Calculations on Bi2MnTiO6 [R3] with r2SCAN+U yield a constant-volume heat capacity (Cv, 50 K) of 45 J/(mol K), a constant-volume heat capacity (Cv, 100 K) of 98 J/(mol K), a constant-volume heat capacity (Cv, 200 K) of 171 J/(mol K), a constant-volume heat capacity (Cv, 298 K) of 205 J/(mol K), a constant-volume heat capacity (Cv, 600 K) of 236 J/(mol K) and a constant-volume heat capacity (Cv, 1000 K) of 245 J/(mol K). Calculations on AlCrS3 [Pnma] with r2SCAN yield a constant-volume heat capacity (Cv, 50 K) of 15.0 J/(mol K), a constant-volume heat capacity (Cv, 100 K) of 47.5 J/(mol K), a constant-volume heat capacity (Cv, 200 K) of 89.5 J/(mol K), a constant-volume heat capacity (Cv, 298 K) of 106.0 J/(mol K), a constant-volume heat capacity (Cv, 600 K) of 119.5 J/(mol K) and a constant-volume heat capacity (Cv, 1000 K) of 123.0 J/(mol K). With r2SCAN, we obtain for strontium yttrate (SrY2O4) [Fd3̄m] a constant-volume heat capacity (Cv, 50 K) of 22.4 J/(mol K), a constant-volume heat capacity (Cv, 100 K) of 63.0 J/(mol K), a constant-volume heat capacity (Cv, 200 K) of 120.4 J/(mol K), a constant-volume heat capacity (Cv, 298 K) of 144.9 J/(mol K), a constant-volume heat capacity (Cv, 600 K) of 165.9 J/(mol K) and a constant-volume heat capacity (Cv, 1000 K) of 171.5 J/(mol K). Calculations on CaInBr₃ [Cmcm] with r2SCAN+rVV10 yield a constant-volume heat capacity (Cv, 50 K) of 73.5 J/(mol K), a constant-volume heat capacity (Cv, 100 K) of 103.5 J/(mol K), a constant-volume heat capacity (Cv, 200 K) of 118.0 J/(mol K), a constant-volume heat capacity (Cv, 298 K) of 121.5 J/(mol K), a constant-volume heat capacity (Cv, 600 K) of 124.0 J/(mol K) and a constant-volume heat capacity (Cv, 1000 K) of 124.5 J/(mol K).